Crystal	Symmetry	Theory	Remark	Total magnetic moment [μB per formula unit]
Nb2Zn3Zr3	P63/mcm, hexagonal	GGA-PBE	-	0.00
Ca2MgPd3	R-3m	r²SCAN	-	0.00
Al2NSiZr5	I4/mcm, tetragonal	r²SCAN	the magnetic order is undecided	0.85
CoLu6Ni4Rh	I4/mmm, tetragonal	GGA-PBEsol	-	0.4
Fe2HfO5	Cmcm, orthorhombic	r²SCAN	-	0.00
Co4FePt3	I4/mmm, tetragonal	r2SCAN+rVV10	another spin order may be lower	12.05
Ag2HgSnTeSe3	Cm	optB86b-vdW	-	0.00
Ag2BeSnS4	I-42m	r2SCAN+rVV10	-	0.00
FeH4Na2	I4/mmm, tetragonal	optB86b-vdW	doubtful; another spin order may be lower	1.03
BiCl	P-3m1	r2SCAN+rVV10	-	0.00
AuCo2Fe2Ti	Imm2, orthorhombic	r2SCAN+rVV10	doubtful; another spin order may be lower	7.22
Cr4La7O24Ru4Sr	Pm, monoclinic	r²SCAN	the magnetic order is undecided	5.00
Co2Ru3Si5	R-3m, rhombohedral	GGA-PBEsol	another spin order may be lower	1.72
CsSi	P-43n	r²SCAN	-	0.00
CdCs2GeTe4	C2, monoclinic	r2SCAN+rVV10	-	0.00
hexagonal cupric sulfide	-	rev-vdW-DF2	-	0.00
As2Li2Si	Cc, monoclinic	r²SCAN	-	0.00
Al2C3MgSi	Pnma, orthorhombic	r²SCAN	-	0.00
Fe2Pd6V	Fmmm, orthorhombic	r²SCAN	doubtful	5.65
Al2As3In	P-4m2, tetragonal	r2SCANh	-	0.00
GeMn6	P-1, triclinic	r²SCAN	-	0.00
americium monophosphide (AmP)	Fm-3m, cubic	MS-B86bl	-	6.0
FeLaNi4	P-6m2, hexagonal	GGA-PBE	-	3.85
SrIrFeB2	I-4m2	r²SCAN	another spin order may be lower	1.08
CuNi3O6	Cmmm	r2SCAN+U	-	1.0
CdCl6CrTl	P312, trigonal	vdW-DF2	another spin order may be lower	3.00
LiPPt2	Fm-3m, cubic	r²SCAN	-	0.00
Ni2O6U	P312, trigonal	r2SCAN+rVV10	-	2.00
LaNbO16Sn3W3	P1, triclinic	r²SCAN	-	0.00
Al7Cu3Ni10	R-3m, rhombohedral	GGA-PBE	-	0.00
Lu4O2NH5	P-42m	r²SCAN	-	0.00
Fe2GeSi	P21, monoclinic	DFT-LDA	other calculations of this phase find no net moment	2.01